Formula & Symmetry & Functional & Remark & Net magnetic moment [μB/formula unit] \\
\hline
Sr$_{2}$Mn$_{2}$BiSbH$_{2}$ & P4mm & hybrid DFT (HSE06) & - & 0.00 \\
Ir$_{2}$NbGa & I4/mmm & DFT (r2SCAN) & - & 0.00 \\
MnO3 & Pm-3m & DFT (r2SCAN) & - & 0.00 \\
Ba$_{6}$Au$_{2}$Al & Immm & DFT (r2SCAN) & - & 0.27 \\
cubic molybdenum monocarbide & - & DFT (r2SCAN) & - & 0.00 \\
high-pressure clinoenstatite (MgSiO3) & C2/c & hybrid DFT (HSE06) & - & 0.00 \\
CdAl$_{2}$SiP$_{4}$ & Pc & r2SCAN+rVV10 & - & 0.00 \\
delafossite LaCuO$_{2}$ & R-3m & DFT (r2SCAN) & - & 0.00 \\
Fe$_{3}$Ir & P4/mmm & PBEsol+SOC & - & 8.68 \\
Cu$_{4}$CoSi$_{2}$S$_{7}$ & C2 & TASK & not the ground state & 3.00 \\
manganese ditelluride & Pnnm & DFT-LDA & - & 0.00 \\
Li$_{2}$Rh$_{3}$B$_{2}$ & Pbam & DFT (r2SCAN) & - & 0.00 \\
Mn$_{2}$ZnC & R-3m & mBEEF & - & 5.08 \\
MnVS$_{3}$ & P2$_{1}$/m & DFT (r2SCAN) & - & 0.00 \\
BiVSe$_{4}$ & P-6m2 & DFT-LDA & another spin order may be lower & 0.82 \\
DySCl & P2$_{1}$/c & DFT (r2SCAN) & 4f moments left out & 0.00 \\